DFT results

Within DFT (r2SCAN), PtFe<sub>2</sub>O [C2] (remark: metallic, and in good metals electrons carry most of the heat) is found to have a Pugh's ratio B/G of 3.18, a v<sub>l</sub> of 4.54 km s⁻¹, a transverse wave speed c<sub>T</sub> of 2.14 km s⁻¹, a Debye-averaged speed of sound of 2.40 km s⁻¹, a T<sub>D</sub> of 300 K and a minimum phonon thermal conductivity of 0.86 W m-1 K-1. Within DFT (r2SCAN), LaYCu4 [Immm] is found to have an average Bader volume of La of 22.0 Å^3, an average Bader volume of Y of 16.4 Å^3 and an average Bader volume of Cu of 19.5 Å^3. InSb/In0.8125Ga0.1875Sb on In0.8125Ga0.1875Sb(001) was studied in HSE06 + SOC, where its conduction-band edge of the second layer above that of the first layer equals -0.054 eV, its valence-band edge of the first layer above that of the second layer equals 0.041 eV, its calculated band gap E<sub>g</sub> of the first layer equals 0.100 eV and its calculated band gap E<sub>g</sub> of the second layer equals 0.087 eV. Within DFT (r2SCAN), BiIn2RuO8 [Cmmm] is found to have an average on-site force constant of Bi of 357 N/m, an average on-site force constant of In of 247 N/m, an average on-site force constant of Ru of 565 N/m and an average on-site force constant of O of 194 N/m.